Computed values

GaAs0.5P0.5/Zn0.75Mg0.25S0.25Se0.75 on Ge(110) by HSE06 + spin-orbit coupling => hole barrier from GaAs0.5P0.5 into Zn0.75Mg0.25S0.25Se0.75 1.13 eV, computed E_g(GaAs0.5P0.5) 1.64 eV, computed E_g(Zn0.75Mg0.25S0.25Se0.75) 2.71 eV
ZnO/CdZnO (Cd fraction 0.125) on a (0001) Cd0.125Zn0.875O substrate by HSE06 + spin-orbit coupling (remark: this method failed a lab check: barrier for holes) => hole barrier from ZnO into Cd0.125Zn0.875O -0.052 eV
SrTiO3/KTaO3 on K0.5Ag0.5Ta0.25Sb0.75O3(001) by a dielectric-dependent hybrid + spin-orbit coupling => hole barrier from SrTiO3 into KTaO3 0.454 eV, computed E_g(SrTiO3) 3.428 eV, computed E_g(KTaO3) 3.822 eV
BaSnO3/LaScO3 on a (001) Sr0.5Pb0.5HfO3 substrate by a dielectric-dependent hybrid + spin-orbit coupling => hole barrier from BaSnO3 into LaScO3 -0.452 eV, computed E_g(BaSnO3) 3.194 eV, computed E_g(LaScO3) 6.111 eV